Fe-Ni-Cu compound Fe$_5$Ni$_6$Cu (Cmmm)
functional: r²SCAN
n(Fe 3d) per atom summed over filled states: 6.7
Fe 3d-band center vs. E$_F$ (occupied states): -3.25 eV
n(Ni 3d) per atom summed over filled states: 8.8
Ni 3d-band center vs. E$_F$ (occupied states): -2.40 eV
n(Cu 3d) per atom summed over filled states: 9.7
Cu 3d-band center vs. E$_F$ (occupied states): -3.40 eV

Hf-Au-Zn compound HfAu$_8$Zn$_2$ (C2/m)
functional: r²SCAN
n(Hf 5d) per atom summed over filled states: 3.2
Hf 5d-band center vs. E$_F$ (occupied states): -3.64 eV
n(Au 5d) per atom summed over filled states: 9.7
Au 5d-band center vs. E$_F$ (occupied states): -5.07 eV
n(Zn 3d) per atom summed over filled states: 10
Zn 3d-band center vs. E$_F$ (occupied states): -7.87 eV